Computed values

| Compound | Symmetry | Functional | Remark | Result |
|---|---|---|---|---|
| HfNI | Pmmn | HSE06+D3 | - | magnetic moment 0.00 μB per formula unit |
| RbCr5S8 | C2/m | PBEsol | other calculations of this phase find no net moment | magnetic moment per formula unit 15.00 μB |
| Ca5ZnO6 | C2/m | r²SCAN | - | net moment 0.00 μB/formula unit |
| Be15Cr6Cu8 | Fm-3m | PBE | - | magnetic moment 0.00 μB/formula unit |
| Na2Li2V5O12 | P-3 | PBE+U | another spin order may be lower | magnetic moment 5.00 μB/formula unit |
| V6AuSi | Pm-3 | r2SCAN+rVV10 | the magnetic order is undecided | magnetic moment 3.18 μB per formula unit |
| Lu2I2BrCl3 | C2 | r2SCAN+rVV10 | - | net moment 0.00 μB/formula unit |
| AgMnO2 | P-1 | HSE06 | - | magnetic moment per formula unit 0.00 μB |
| Na4AgAuBi2 | P-6m2 | r2SCAN+rVV10 | - | net moment 0.00 μB/formula unit |
| CeGdPd2P2 | P-3m1 | r²SCAN | - | total magnetic moment 8.10 μB/formula unit |
| V3CP | Cmcm | PBEsol | - | magnetic moment 0.00 μB per formula unit |
| LaAgTe2 | P3m1 | r2SCAN+rVV10 | - | magnetic moment 0.00 μB/formula unit |
| BiInNbTe5 | P-1 | r2SCAN+rVV10 | the magnetic order is undecided | magnetic moment 0.91 μB per formula unit |
| Au2InGaO4 | P-3m1 | HSE06 | - | magnetic moment 0.00 μB per formula unit |
| K3ReO5 | R-3 | r²SCAN | - | total spin moment per formula unit 0.00 μB |
| Fe3GaCd2 | P4/mmm | TASK | another spin order may be lower | net magnetic moment 8.30 μB/formula unit |